compound, space group, theory, remark, result
Co2La5Te2, Cmcm, r2SCAN+rVV10, -, unit cell volume (36 atoms) 1041 Å³
Lu2O6S7Th2Zn6, P-4m2, DFT-r2SCAN, -, volume of the unit cell (Z = 1) 417.0 Å³; volume per atom 18.13 Å³
AgMg5, R32, DFT-PBEsol, -, unit cell volume (hexagonal axes) 367.9 Å³; number of atoms in the cell 18; volume per atom 20.44 Å³
La4Sc, I4/mmm, DFT-r2SCAN, -, conventional cell volume (Z = 2) 355.0 Å³
Pd3V, P63/mmc, DFT (LDA), -, unit-cell volume 109.5 Å³; number of atoms in the cell 8
Au2BrI, P-421m, HSE06+D3(BJ), -, volume of the conventional unit cell 231.3 Å³; number of formula units Z 2
BaCu4S3, P4/mmm, DFT-r2SCAN, -, unit cell volume (Z = 1) 137.8 Å³
YCd2, P6/mmm, DFT-PBEsol, -, unit cell volume 70.05 Å³; number of formula units Z 1
O6PbRu2, P-31m, DFT-HSE06, -, cell volume (9 atoms) 120.0 Å³
Ag2LiNbS3Se, Cm, PBE0, -, unit cell volume (16 atoms) 460.2 Å³
BaNiO5Y2, Immm, DFT-HSE06, not the ground state, cell volume 244.7 Å³; number of atoms in the cell 18; volume per atom 13.60 Å³
KBaSrO6At, F-43m, PET-MAD-S 1.6 (machine-learned potential), -, volume of the conventional unit cell 669.4 Å³; number of atoms in the cell 40; volume per atom 16.74 Å³
C4CrTi2V, C2/m, DFT-r2SCAN, -, conventional cell volume (16 atoms) 149.3 Å³
La3O8PbV, Cmcm, PBE+U, -, unit cell volume 855.4 Å³; number of atoms in the cell 52
LiMoO4Rb, Cc, r2SCAN+rVV10, -, unit cell volume 499.8 Å³; number of atoms in the cell 28
O8SrV4, C2/m, DFT-HSE06, -, unit cell volume 354.1 Å³; number of atoms in the cell 26; volume per atom 13.62 Å³
GdO8V2Y, I-4m2, MACE-MPA-0 (machine-learned potential), -, unit cell volume 339.1 Å³; number of atoms in the cell 24
wolframite-type InO4V, P2/c, DFT-HSE06, -, unit cell volume 130.9 Å³; number of atoms in the cell 12
AlRhTi2, P4/mmm, DFT-PBE, -, unit cell volume (Z = 1) 62.36 Å³
GaInPSb, Pmn21, DFT-PBEsol, -, unit cell volume 212.0 Å³; number of formula units Z 2; volume per atom 26.51 Å³
Mn2CoAgSb2, R3m, MACE-MPA-0 (machine-learned potential), -, "cell volume V (hexagonal axes, 18 atoms) 349.5 Å³"
C5Ge3, Cm, DFT-r2SCAN, -, cell volume V 165.5 Å³; number of formula units Z 2
Ag2MgS4Sn, I-42m, DFT-r2SCAN, -, unit cell volume (Z = 2) 382.3 Å³
Cu2InSn, Pmmn, DFT-r2SCAN, -, cell volume V (Z = 2) 147.7 Å³; volume per atom 18.47 Å³